Task: estimate the r²SCAN+U result for SrCuMn2O5 (P2/c).
Answer: largest atomic moment 3.29 μB, magnetisation 0.00 T and lead of parallel spins over the best other order -33 meV per magnetic atom